Crystal & Symmetry & Theory & Result \\
\hline
rubidium dibromoiodide (RbIBr₂) & P6₃/mmc & DFT-PBEsol & unit cell volume 424.8 Å³; number of atoms in the cell 8 \\
AsGa₃P₂ & I4̄m2 & GFN1-xTB (tight binding) & unit cell volume (Z = 2) 275.5 Å³; volume per atom 22.96 Å³ \\
Al₂Cs₂P₂S & C2/m & PET-OMAD-S (machine-learned potential) & unit cell volume (Z = 2) 378.7 Å³ \\
Cu₂MoSe₄ & Fmm2 & r2SCAN+rVV10 & unit cell volume (Z = 4) 652.2 Å³ \\
CrNiTe₄ & P2/m & r2SCAN+rVV10 & cell volume 147.8 Å³; number of formula units Z 1; volume per atom 24.64 Å³ \\
Fe5Si2Ge & I4/mmm & DFT (LDA) & cell volume V (Z = 2) 164.9 Å³ \\
GeLiNaO₃ & P2₁ & DFT-r2SCAN & conventional cell volume 144.6 Å³; number of formula units Z 2 \\
Pd₂RhSn & P4/mmm & r2SCAN+rVV10 & unit cell volume (4 atoms) 62.07 Å³ \\
BaO₃Zn₂ & Immm & DFT-r2SCAN & unit cell volume (Z = 2) 160.0 Å³; volume per atom 13.33 Å³ \\
TiP2S6 & R3 & r2SCAN+rVV10 & unit-cell volume (hexagonal axes) 595.6 Å³; number of formula units Z 3; volume per atom 22.06 Å³ \\
FePdRh & P4/nmm & DFT-PBEsol & conventional cell volume (6 atoms) 79.44 Å³ \\
S₄Se₂Sn₂Ti & P3m1 & r2SCAN+D3(BJ) & unit-cell volume 205.3 Å³; number of atoms in the cell 9 \\
rutile tin dioxide & - & r2SCAN0 & volume of the unit cell 70.67 Å³; number of atoms in the cell 6 \\
Tl2MgSe2 & P-3m1 & DFT-r2SCAN & conventional cell volume (5 atoms) 141.4 Å³; volume per atom 28.29 Å³ \\
Al₂Cd₃La & P6/mmm & HSE12s+SOC & unit-cell volume 138.5 Å³; number of atoms in the cell 6; volume per atom 23.08 Å³ \\
AgGe₂Te₃ & C2/c & DFT-r2SCAN & cell volume 614.6 Å³; number of formula units Z 4; volume per atom 25.61 Å³ \\